Simulation summary

DFT (r2SCAN) predicts that a (010) film of MgOsO4 (about 13 Å thick ({110} on the underlying tetragonal axes), with S for the outermost O) has an average DOS within approximately ±0.2 eV of the Fermi level of 0.261 states/eV per atom and a spin polarization around the Fermi energy of 43.87 %.

hybrid DFT (HSE06) predicts that Sn2AsS (space group R-3m) (-3.6% uniaxial strain along [11-20]) has an average DOS within approximately ±0.2 eV of the Fermi level of 0.396 states/eV per atom, an avg. Fermi velocity v_F of 7.811 10⁵ m/s and a uniaxial stress σ (positive in tension) of -1.813 GPa.

hybrid DFT (HSE06) gives a (001) film of Ti₄CSb₂ (roughly 14 angstroms thick, using the ordered phase's crystallographic axes, outermost titanium atoms replaced by vanadium) an average DOS within approximately ±0.2 eV of the Fermi level of 0.437 states/eV per atom, a spin polarization around the Fermi energy of -6.40 % and a maximum site-projected spin moment of 1.880 μ_B.

hybrid DFT (HSE06) gives the (101) face of MgZr₄Cu (space group #123) (film thickness 12.1 Å) an average DOS within approximately ±0.2 eV of the Fermi level of 0.651 states/eV per atom.

DFT-LDA gives ordered CdSnS₀.₅Te₁.₅ (space group #123) an average DOS within approximately ±0.2 eV of the Fermi level of 0.234 states/eV per atom.

hybrid DFT (HSE06) predicts that a (100) film of Hf3Si (about 11 Å thick) has an average DOS within approximately ±0.2 eV of the Fermi level of 0.547 states/eV per atom.

DFT (r2SCAN) predicts that La2Ni3 (space group Cmce) (+2% uniaxial strain along [001]) has an average DOS within approximately ±0.2 eV of the Fermi level of 0.803 states/eV per atom, a strain energy of 0.828 meV per atom and a uniaxial stress σ (positive in tension) of 0.691 GPa.

DFT (r2SCAN) predicts that Ir₂Co₇Ni (space group #156) (at p = 5 GPa) has an average DOS within approximately ±0.2 eV of the Fermi level of 0.773 states/eV per atom, a spin polarization around the Fermi energy of -39.22 % and a maximum site-projected spin moment of 1.990 μ_B.

DFT (PBEsol) predicts that BaCo₂Sn₂ (space group #139) has an average DOS within approximately ±0.2 eV of the Fermi level of 0.684 states/eV per atom, a spin polarization around the Fermi energy of 19.52 %, a Voigt–Reuss–Hill shear modulus of 23.19 GPa, a Young's modulus (Voigt–Reuss–Hill average) of 61.91 GPa, a C11 of 114.5 GPa and a C12 of 31.98 GPa.

DFT (PBEsol) gives the (100) face of Ge₂C (space group #119) (film thickness 3.5 Å) an average DOS within approximately ±0.2 eV of the Fermi level of 0.396 states/eV per atom.

DFT (r2SCAN) gives Zr2Ag2Mg3Sn (space group Fmmm) (on the lattice of Zr2Ag2In3Sn) an average DOS within approximately ±0.2 eV of the Fermi level of 0.611 states/eV per atom.

AM05 predicts that Mg₄In₃Ge (space group #123) (remark: doubtful) has an average DOS within approximately ±0.2 eV of the Fermi level of 0.391 states/eV per atom.

DFT-LDA gives Cs2ScO6Cl (space group Fm-3m) an average DOS within approximately ±0.2 eV of the Fermi level of 1.347 states/eV per atom.

DFT (PBEsol) predicts that MnPdNi (space group #12) (at p = 7.5 GPa) has an average DOS within approximately ±0.2 eV of the Fermi level of 1.041 states/eV per atom, a spin polarization around the Fermi energy of 13.84 % and a maximum site-projected spin moment of 3.370 μ_B.

hybrid DFT (HSE06) predicts that LaSi3 (space group Pmmn) has an average DOS within approximately ±0.2 eV of the Fermi level of 0.438 states/eV per atom.

DFT (PBEsol) predicts that Ca2CuAl7 (space group P4mm) has an average DOS within approximately ±0.2 eV of the Fermi level of 0.258 states/eV per atom, a Voigt–Reuss–Hill shear modulus of 44.55 GPa, a Young's modulus (Voigt–Reuss–Hill average) of 109.6 GPa, a C11 of 107.1 GPa, a C12 of 48.21 GPa and a C13 of 39.42 GPa.

WC gives bcc In an average DOS within approximately ±0.2 eV of the Fermi level of 0.463 states/eV per atom and an avg. Fermi velocity v_F of 14.95 10⁵ m/s.

DFT-LDA gives the (110) face of LaScGa₂ (space group #225) (film thickness 7.5 Å) an average DOS within approximately ±0.2 eV of the Fermi level of 1.342 states/eV per atom.

hybrid DFT (HSE06) gives La₂SbSe (space group #123) an average DOS within approximately ±0.2 eV of the Fermi level of 0.344 states/eV per atom and an avg. Fermi velocity v_F of 7.660 10⁵ m/s.

DFT-LDA predicts that the (100) face of Ga₂Sn₂Bi (space group #127) (film thickness 12.8 Å) (remark: doubtful) has an average DOS within approximately ±0.2 eV of the Fermi level of 0.387 states/eV per atom.

hybrid DFT (HSE06) predicts that B27 TiSi has an average DOS within approximately ±0.2 eV of the Fermi level of 0.179 states/eV per atom.

HSEsol predicts that Mn₅Fe (space group #8) ((100) plane strained biaxially by -0.8%) has an average DOS within approximately ±0.2 eV of the Fermi level of 0.809 states/eV per atom.

DFT (PBEsol) gives HfRuRh₂B (space group #123) an average DOS within approximately ±0.2 eV of the Fermi level of 0.570 states/eV per atom, a Voigt–Reuss–Hill shear modulus of 129.3 GPa, a Young's modulus (Voigt–Reuss–Hill average) of 331.4 GPa, a C11 of 488.8 GPa, a C12 of 131.1 GPa and a C13 of 138.4 GPa.

DFT (PBEsol) predicts that Ti₄AlC₂S (space group #187) has an average DOS within approximately ±0.2 eV of the Fermi level of 0.291 states/eV per atom, a Voigt–Reuss–Hill shear modulus of 132.2 GPa, a Young's modulus (Voigt–Reuss–Hill average) of 312.3 GPa, a C11 of 339.9 GPa, a C12 of 71.71 GPa and a C13 of 84.33 GPa.

HSEsol predicts that PtNiGeSi (space group #25) has an average DOS within approximately ±0.2 eV of the Fermi level of 0.163 states/eV per atom and an avg. Fermi velocity v_F of 8.185 10⁵ m/s.

MS-PBEl predicts that TiRh2Li (space group P4/mmm) (on the lattice of TiRh2Zn) has an average DOS within approximately ±0.2 eV of the Fermi level of 0.428 states/eV per atom and an avg. Fermi velocity v_F of 5.689 10⁵ m/s.

HISS gives ZrTaSnS₆ (space group #156) (at p = 3 GPa) an average DOS within approximately ±0.2 eV of the Fermi level of 0.219 states/eV per atom.

r2SCAN+SOC gives A15 Nb₃Sn (remark: doubtful: the cells may differ in a second way, such as a distortion that only some of them made, so their differences needn't come from the stated change) an average DOS within approximately ±0.2 eV of the Fermi level of 1.379 states/eV per atom.

hybrid DFT (HSE06) gives ZrZnCu₄ (space group #216) (keeping the ZrAuCu₄ lattice) an average DOS within approximately ±0.2 eV of the Fermi level of 0.188 states/eV per atom.

BEEF-vdW predicts that ZrAuGa (space group #12) has an average DOS within approximately ±0.2 eV of the Fermi level of 0.698 states/eV per atom.

hybrid DFT (HSE06) gives the (110) surface of MgY5Sc4 (space group P4/mmm) (4.9 Å film) an average DOS within approximately ±0.2 eV of the Fermi level of 1.391 states/eV per atom.

WC predicts that ReIr3 (space group P63/mmc) (remark: doubtful) has an average DOS within approximately ±0.2 eV of the Fermi level of 0.797 states/eV per atom.